Task: estimate the r²SCAN result for Rb₂Zn(H₂P₂O₇)₂·2H₂O (space group P-1, No. 2).
Answer: static ε_r 5.6

Q: What does r2SCAN+rVV10 shifted to the HSE06 gap give for Rb₃Sr₂PaTe₆ (space group C2/m, No. 12)?
A: The calculated excess of the optical onset over the energy gap is 0.20 eV, the direct absorption onset at α = 10 μm⁻¹ is 2.63 eV, the coefficient of direct absorption for 589 nm light is 0.00 per μm and the ideal solar cell efficiency for a 0.5 μm thick absorber with direct absorption only is 12.4 %.

Q: What does r2SCAN + spin-orbit coupling give for C₃₄H₂₂N₄O₈ (space group P-1, No. 2)?
A: The spin splitting of the valence band is 0.00 meV, the linear-in-k valence-band spin-splitting parameter is 0.00 eV Å, the spin splitting of the conduction band is 0.00 meV and the spin-splitting coefficient α_CB is 0.00 eV Å.

Q: What does GGA-PBEsol give for Co₈Sn (space group I4/mmm, No. 139)?
A: The bulk resistivity at room temperature is 6.0 μΩ-cm.

Q: What does HSE06 + spin-orbit coupling give for Ba₂ZnBiAs (space group P2₁/m, No. 11)?
A: The Seebeck coefficient S of the undoped material in its most conductive direction at 300 K is 657 uV/K, the Seebeck coefficient S of the undoped material in its most conductive direction at 600 K is 319 uV/K, the Seebeck coefficient S of the undoped material in its most conductive direction at 900 K is 202 uV/K, the thermopower S at 600 K (undoped, direction of second-highest electrical conductivity) is -84 uV/K and the thermopower S at 900 K (undoped, direction of second-highest electrical conductivity) is -45 uV/K.

Q: What does r²SCAN give for MgAuAs (space group P63mc)?
A: The calculated band gap with SOC is 0.00 eV.

Task: estimate the GGA-PBEsol result for Ti₂Au (space group I4/mmm, No. 139).
Answer: lowest ω_opt(Γ) (< 0 if imaginary) 125.1 cm^-1

Task: estimate the HSE result for NaAgHgSiTe₄ (space group I-4, No. 82).
Answer: calculated density 5.399 g cm⁻³, ⟨d_NN⟩ 2.666 Å, a-axis length 6.820 Å, lattice parameter c 11.51 Å and avg. NN distance at the Hg site (4 neighbors) 2.856 Å

Q: What does r2SCAN with HSE06 band edges give for a substitutional Al impurity at the Zr site in cesium hexafluorozirconate (space group P-3m1, No. 164) (remark: further charges may be stable)?
A: The FWHM at 300 K of the luminescence from electron capture by a centre of charge 0 is 0.99 eV.

Q: What does HSE06 + spin-orbit coupling give for mobile holes (h⁺) in SrCl₂·2H₂O (space group C2/c, No. 15)?
A: The Seebeck coefficient (1e+18 cm⁻³ doping, 900 K) is 772 uV/K, the Seebeck coefficient (1e+19 cm⁻³ doping, 900 K) is 573 uV/K, the Seebeck coefficient (1e+20 cm⁻³ doping, 900 K) is 376 uV/K and the Seebeck coefficient (1e+21 cm⁻³ doping, 900 K) is 181 uV/K.

Task: estimate the r²SCAN result for Ca₃YSn₁₂ (space group P4/mmm, No. 123).
Answer: PDOS(E_F) of calcium 3d orbitals per eV per atom of Ca 0.24, PDOS(E_F) of yttrium 4d orbitals per eV per atom of Y 0.47, PDOS(E_F) of tin 5s orbitals per eV per atom of Sn 0.050 and PDOS(E_F) of tin 5p orbitals per eV per atom of Sn 0.32

Task: estimate the r²SCAN result for rutile-type iridium oxide.
Answer: iridium 5d occupation number per atom 6.7, centroid of the occupied Ir 5d PDOS (E_F = 0) -3.81 eV, oxygen 2p occupation number per atom 4.8 and centroid of the occupied O 2p PDOS (E_F = 0) -5.66 eV

Task: estimate the r²SCAN result for Ni₂GaGe₂ (space group Pmmn, No. 59).
Answer: real part of the relative permittivity at 633 nm -3.2 and imaginary dielectric function ε_2(633 nm) 25

Task: estimate the r²SCAN result for SrPd₂Zn₃ (space group Cmcm, No. 63).
Answer: unscreened free-electron (Drude) plasma energy 3.86 eV, unscreened plasma energy (minimum over polarisation directions) 2.55 eV, lowest bulk plasmon energy 10.09 eV, quasi-static Q_LSPR (−ε_1/ε_2) at 633 nm 0.68, absorptance averaged over the solar spectrum in the opaque limit 33 % and visible light transmission (VLT) through a 10 nm film 35 %

Experiment gives NaGaO2 (β-NaFeO2 type, Pna21) a density of 3.91 g/cm³.
Q: What does HSE give for sodium gallate (space group I-42d, No. 122)?
A: The a-axis length is 5.138 Å, the lattice parameter c is 7.919 Å, the calculated density is 3.962 g cm⁻³, the ⟨d_NN⟩ is 1.971 Å and the smallest interatomic separation is 1.849 Å.

Task: estimate the r²SCAN result for Y₂Rh₂Ir₃B₄ (space group Fmmm, No. 69).
Answer: yttrium 4d occupation number per atom 1.9, centroid of the occupied Y 4d PDOS (E_F = 0) -3.38 eV, rhodium 4d occupation number per atom 8.2, centroid of the occupied Rh 4d PDOS (E_F = 0) -3.46 eV, iridium 5d occupation number per atom 7.8 and centroid of the occupied Ir 5d PDOS (E_F = 0) -4.38 eV

Q: What does r²SCAN give for Li2WO3(TeO3) (space group P21/c) (at 300 K)?
A: The cubic anharmonic force as a percentage of the harmonic force at classical thermal displacements is 15, the percent of heat-carrying phonon scattering due to four-phonon processes is 10 and the wave-like tunneling share of κ_L in percent is 22.

Task: estimate the r2SCAN+rVV10 result for C20H12AgN3O3 (space group P-1).
Answer: ΔE_f 0.04 eV atom⁻¹

Q: What does r²SCAN give for Ti2InC (space group P63/mmc)?
A: The shear modulus is 106 GPa and the Young's modulus is 254 GPa.

Q: What does r2SCAN+rVV10 give for Na₂Y(CO₃)₂(OH) (space group C2/c, No. 15)?
A: The E above hull is 6 meV/atom, the atomization energy per atom is 5.59 eV atom⁻¹ and the calculated density is 3.09 g cm⁻³.

Task: estimate the HSE result for Pb₅C₂Ge₂Sn (space group R3m, No. 160).
Answer: calculated E_gap 0.00 eV

Q: What does r²SCAN give for Y4Si12O5 (space group P-3m1) (temperature: 300)?
A: The isotopically pure average lattice thermal conductivity at 300 K (r2SCAN, BTE) is 7.57 W/m-K, the four-phonon (4ph) share of scattering among the phonons responsible for heat transport at 300 K from the Peierls–Boltzmann equation in r2SCAN is 14.7 % and the thermal-conductivity-weighted median phonon mean free path at 300 K from r2SCAN BTE calculations is 17.5 nm.

Q: What does r2SCAN with HSE06 band edges give for an O vacancy in Ba₅Bi₂O₁₀ (space group Cc, No. 9) (Wyckoff 4a, (x, y, z) = (0.45, 0.42, 0.37), μ_i fixed by the compound's decomposition products)?
A: The defect formation energy at the valence band maximum (q = +2) is -2.72 eV.

Task: estimate the MACE-MPA-0 (machine-learned potential) result for Sc3TaCo4 (space group P4/mmm).
Answer: lowest ω_opt(Γ) (< 0 if imaginary) 59.16 cm^-1

Q: What does r²SCAN give for BaRh₂As (space group R-3m, No. 166)?
A: The volume per atom is 22.2 Å^3/atom.

Q: What does HSE give for Rb₂UPuSe₆ (space group Fm-3m, No. 225)?
A: The calculated E_gap is 0.00 eV.

Task: estimate the r²SCAN result for La3N2S (space group P-3m1).
Answer: ΔE_f -1.85 eV atom⁻¹

Measurements on unstrained Ag (Fm-3m) find a plasma energy of 9.2 eV (optical constants).
Task: estimate the GGA-PBEsol result for fcc silver ((110) biaxial strain, ε = +0.75%).
Answer: DOS within ~0.2 eV of E_F 0.264 states/eV per atom, mean magnitude of the group velocity on the Fermi surface 14.15 10⁵ m/s, isotropically averaged Drude plasma energy 9.184 eV, direction-averaged resistivity scaling figure of merit (ρ_0λ) 8.374 10⁻¹⁶ Ω m², strain energy 0.908 meV/atom and average in-plane normal stress (+ tensile, − compressive) 1.320 GPa

Task: estimate the r2SCAN+rVV10 result for Ca₂SnS₄ (space group Ama2, No. 40).
Answer: EFG tensor eigenvalue V_zz for Sn 5.03 ×10²¹ V/m² and EFG asymmetry parameter η at the Sn site 0.79

Q: What does r²SCAN give for Sr₃Pb₂Ti₆SnO₁₈ (space group Amm2, No. 38)?
A: The shear modulus is 39 GPa and the Young's modulus is 99 GPa.

Task: estimate the PET-OMat-S (machine-learned potential) result for HgYAuGa (space group F-43m, No. 216) (in the unit cell of MgYAuGa) (remark: without LO-TO splitting).
Answer: highest-frequency Γ mode without LO–TO splitting 149 cm^-1

Q: What does HSE give for MnAt₂O₆ (space group P2₁, No. 4)?
A: The largest absolute integrated magnetization in any Mn atomic sphere is 4.19 μ_B.